Simulation summary

Formula & Space group & Functional & AFQMC correction to the cohesive energy [eV/atom] \\
\hline
paratellurite (TeO$_2$) & - & AFQMC on cohesion (against r2SCAN) & -0.05 \\
AlSiP$_3$ & Pnma, #62 & AFQMC on cohesion (against r2SCAN) & 0.14 \\